Computed values

DFT-HSE06 predicts that Cs<sub>4</sub>(O<sub>2</sub>)<sub>6</sub>Br (space group Im-3) has a calculated electronic band gap of 1.3 eV.
DFT-HSE06 predicts that PbOs2O2Cl6 (space group Immm) has a calculated electronic band gap of 1.9 eV.
DFT-HSE06 gives LaH<sub>2</sub>At (space group Pmmn) a calculated electronic band gap of 2.8 eV.
DFT-HSE06 predicts that Y2Se (space group Cmcm) has a calculated electronic band gap of 0.0 eV.
AM05 predicts that HfSi<sub>2</sub> (space group P6<sub>2</sub>22) (lattice parameters set to VSi<sub>2</sub> values) has a calculated electronic band gap of 0.0 eV. In the lab, unstrained HfSi2 (Cmcm) shows a band gap of 0 eV (metallic, no gap).
HSE12 predicts that Mn3Co (space group Pmmn) has a calculated electronic band gap of 0.0 eV.
DFT-r2SCAN predicts that LaAgO<sub>2</sub> (space group R-3m) has a calculated electronic band gap of 3.3 eV.
DFT-r2SCAN predicts that Pd<sub>2</sub>PtAg (space group R3m) has a calculated electronic band gap of 0.0 eV.
WC gives ScAgCdP2 (space group P3m1) a calculated electronic band gap of 0.4 eV.
r²SCANh predicts that As<sub>2</sub>S<sub>3</sub> (space group Pnma) (lattice parameters set to As<sub>2</sub>Se<sub>3</sub> values) has a calculated electronic band gap of 1.7 eV. In experiments on unstrained As2S3 (phase not stated), the band gap is 2.44 eV.
DFT-HSE06 predicts that CoCuP (space group F-43m) (lattice parameters set to CoCuAs values) has a calculated electronic band gap of 0.0 eV.
DFT-r2SCAN predicts that La<sub>2</sub>GeS (space group I4<sub>1</sub>/amd) has a calculated electronic band gap of 0.0 eV.
DFT-HSE06 gives MgHg<sub>5</sub>S<sub>2</sub>Te<sub>4</sub> (space group P3m1) (biaxial ε<sub>∥</sub> = -1.2%, (0001) plane) a calculated electronic band gap of 0.0 eV.
DFT-PBEsol predicts that Zr3US4Se4 (space group Pm) has a calculated electronic band gap of 0.0 eV.
DFT-HSE06 predicts that Pb<sub>3</sub>TcO<sub>6</sub> (space group Cmc2<sub>1</sub>) has a calculated electronic band gap of 1.5 eV.
DFT-r2SCAN gives NbNi<sub>3</sub>Si<sub>2</sub> (space group C2/m) a calculated electronic band gap of 0.0 eV.
DFT-HSE06 gives Cs3RbZn2Ge2 (space group Pm) a calculated electronic band gap of 0.8 eV.
r²SCAN+rVV10 gives TlSn<sub>2</sub>Se<sub>3</sub> (space group P-3m1) a calculated electronic band gap of 0.0 eV.
DFT-HSE06 gives Si (space group P2<sub>1</sub>/m) a calculated electronic band gap of 0.8 eV. When Si (diamond structure, Fd-3m) is measured, the band gap is 1.1 eV (0 K).
DFT-HSE06 gives Eu<sub>2</sub>OI<sub>2</sub> (space group Ibam) a calculated electronic band gap of 1.6 eV.
DFT-PBEsol gives AsNO (space group I2<sub>1</sub>2<sub>1</sub>2<sub>1</sub>) a calculated electronic band gap of 2.0 eV.
DFT-r2SCAN gives Eu<sub>2</sub>Mg<sub>17</sub> (space group P6<sub>3</sub>/mmc) a calculated electronic band gap of 0.0 eV.
DFT-HSE06 predicts that radium cerium rhenium oxide (Ra2CeReO6) (space group Fm-3m) has a calculated electronic band gap of 1.3 eV.
DFT-HSE06 predicts that Li4BaN2 (space group I41/amd) has a calculated electronic band gap of 1.6 eV.